First-principles data

Crystal, Symmetry, Case, Method, Remark, Result
ordered Mg0.75Zn0.25Rh, "R-3m, No. 166", -, r²SCAN, -, orbital-resolved DOS at EF for Rh 4d (eV⁻¹ per Rh atom) 0.64; orbital-resolved DOS at EF for Zn 3d (eV⁻¹ per Zn atom) 0.027
RhPt3, "P4/mmm, No. 123", -, GGA-PBEsol, -, "density of states within about 0.2 eV of the Fermi energy 1.798 states/eV per atom; average Fermi velocity 3.420 10⁵ m/s; intraband plasma frequency ωp (isotropic average) 7.795 eV; ħω_p,ab 7.985 eV; c-axis unscreened plasma energy 7.402 eV; ρ0λ averaged over transport directions 3.734 10⁻¹⁶ Ω m²"
Mg2Pd2Sn, "Immm, No. 71", -, r²SCAN, -, average Mg Bader charge 1.58 e; average Pd Bader charge -1.48 e; average Sn Bader charge -0.20 e
KCu4AsS4, "P21, No. 4", As vacancy defect, r2SCAN with HSE06 band edges, further charges may be stable, number of unpaired electrons (q = +1) 0.00; number of unpaired electrons (q = -2) 1; number of unpaired electrons (q = -3) 0.00